Calculated properties

When HoScO3 (space group Pnma) is calculated with r2SCAN+rVV10 (remark: 4f moments left out), the net moment is 0.00 μB/formula unit.
We ran HSE06 on CrMoAg<sub>6</sub>S<sub>8</sub> (space group Amm2, #38) (remark: another spin order may be lower) and found that its total spin moment per formula unit is 2.00 μB.
When CsGaO<sub>2</sub> (space group C2/c, #15) is calculated with r2SCAN, the magnetic moment is 0.00 μB per formula unit.
When ScCrC<sub>2</sub> (space group P6<sub>3</sub>/mmc, #194) is calculated with r2SCAN, the total spin moment is 0.00 μB/formula unit.
When Li<sub>6</sub>CdGe<sub>3</sub>Te<sub>2</sub>Se<sub>4</sub>S<sub>4</sub> (space group Pc, #7) is calculated with r2SCAN, the magnetic moment is 0.00 μB per formula unit.
When MnAl (space group Pm-3m, #221) is calculated with HSE12s (remark: another spin order may be lower), the total spin moment is 3.76 μB/formula unit.
When LaNiIn (space group P-62m, #189) is calculated with r2SCAN, the total spin moment is 0.00 μB/formula unit.
We ran r2SCAN+rVV10 on ZrWMoO<sub>7</sub> (space group P1, #1) and found that its magnetic moment per formula unit is 0.14 μB.
When R-phase BiFeO<sub>3</sub> is calculated with PBEsol (remark: not the ground state), the magnetic moment is 3.18 μB/formula unit.
When Al<sub>2</sub>CTe (space group I-42d, #122) is calculated with HSE06, the magnetic moment is 0.00 μB per formula unit.
When AuCdVF<sub>6</sub> (space group P-31c, #163) is calculated with r2SCAN (remark: another spin order may be lower), the magnetic moment is 2.00 μB per formula unit.
When Sr<sub>8</sub>RuIrO<sub>12</sub> (space group R-3, #148) is calculated with MS0 (remark: another spin order may be lower), the magnetic moment per formula unit is 3.00 μB.
When LaYPd<sub>2</sub>Si<sub>6</sub> (space group P4mm, #99) is calculated with r2SCAN, the total spin moment is 0.00 μB per formula unit.
We ran r2SCAN+rVV10 on PtAu (space group R-3m, #166) and found that its total spin moment is 0.00 μB/formula unit.
When MnPt<sub>2</sub>Li (space group Fm-3m, #225) is calculated with r2SCAN (remark: not the ground state), the net magnetic moment is 4.52 μB/formula unit.
We ran r2SCAN on MgCdZnP<sub>2</sub> (space group P2/m, #10) and found that its total magnetization is 0.00 μB per formula unit.
We ran r2SCAN on Sr<sub>2</sub>SnSiN<sub>4</sub> (space group I-4, #82) and found that its net magnetic moment per f.u. is 0.00 Bohr magnetons.
We ran r2SCAN on CsPtAg (space group P6<sub>3</sub>/mmc, #194) and found that its magnetic moment is 0.00 μB per formula unit.
When L12 Fe<sub>3</sub>Pt (space group Pm-3m, #221) is calculated with PBEsol, the magnetic moment per formula unit is 8.36 μB.
We ran r2SCAN+U on NiMoO<sub>4</sub> (space group P-42<sub>1</sub>m, #113) (remark: the magnetic order is undecided) and found that its magnetic moment is 2.00 μB/formula unit.
We ran BLYP on Nb<sub>2</sub>Mn<sub>3</sub>Ge (space group R-3m, #166) (remark: other calculations of this phase find no net moment) and found that its total spin moment per formula unit is 3.19 μB.
When FePSe (space group Pmn2<sub>1</sub>, #31) is calculated with HSE06 (remark: other calculations of this phase find no net moment), the total magnetization is 0.91 μB per formula unit.
When Ti2Cd (space group P63/mmc) is calculated with r2SCAN (remark: another spin order may be lower), the magnetic moment is 2.13 μB per formula unit.
When Na2CrF4 (space group P21/c) is calculated with HSE06, the net moment per formula unit is 4.00 μB.